Calculated properties

We ran DFT (PBEsol) on MgFe2B2 in #139 and found that its cell volume is 97.69 Å³, its number of formula units Z is 2 and its volume per atom is 9.769 Å³.